Simulation summary

Formula & Symmetry & Theory & Result & experimental value \\
\hline
antipovite (Cu₅O₂(PO₄)₂) & - & DFT (r2SCAN) & D_calc 4.63 g cm⁻³; ΔE vs. competing phases 3 meV/atom; cohesive energy (E_coh) 4.66 eV per atom & - \\
LiNiZnSi (lithium nickel zinc silicide) & #216 & DFT (r2SCAN) & D_calc 5.67 g cm⁻³; ΔE vs. competing phases 134 meV/atom; cohesive energy (E_coh) 3.33 eV per atom; D(E_F) 0.28 per eV per atom & - \\
Cs3Co4O12 & P-6m2 & DFT (r2SCAN) & D_calc 4.14 g cm⁻³; ΔE vs. competing phases 221 meV/atom; cohesive energy (E_coh) 3.89 eV per atom; D(E_F) 0.38 per eV per atom & - \\
K₂ThO₃ (potassium thorium oxide) & #15 & DFT (r2SCAN) & D_calc 5.33 g cm⁻³; ΔE vs. competing phases -85 meV/atom; cohesive energy (E_coh) 5.51 eV per atom & density 5.4 g/cm³ (monoclinic, Li2TiO3 type, experimental density) \\
9R Li & R-3m & DFT (r2SCAN) & D_calc 0.55 g cm⁻³; ΔE vs. competing phases -1 meV/atom; cohesive energy (E_coh) 1.58 eV per atom; D(E_F) 0.46 per eV per atom & Li (Im-3m): cohesive energy 159.3 kJ/mol (sublimation enthalpy); Li (bcc, Im-3m): density 0.53 g/cm³ (298 K) \\
K₄Nb₄V₂O₁₇ (potassium niobium vanadium oxide) & #156 & DFT (r2SCAN) & D_calc 3.81 g cm⁻³; ΔE vs. competing phases 53 meV/atom; cohesive energy (E_coh) 5.89 eV per atom & - \\
WTeO₅ & #9 & r2SCAN+rVV10 & D_calc 6.78 g cm⁻³; ΔE vs. competing phases 48 meV/atom; cohesive energy (E_coh) 5.36 eV per atom & - \\
silver tetrachloroaurate & #14 & rev-vdW-DF2 & D_calc 4.97 g cm⁻³; ΔE vs. competing phases 16 meV/atom & - \\